DFT-r2SCAN gives ZnYPO (space group R3̄m) a compliances at 0 K (S11 + S12) of 4.13 1/TPa, a compliances at 0 K (S13) of -1.19 1/TPa and a compliances at 0 K (S33) of 5.94 1/TPa.
DFT-r2SCAN gives AlB2-type MnB₂ (space group P6/mmm) a compliances at 0 K (S11 + S12) of 1.61 1/TPa, a compliances at 0 K (S13) of -0.30 1/TPa and a compliances at 0 K (S33) of 3.63 1/TPa.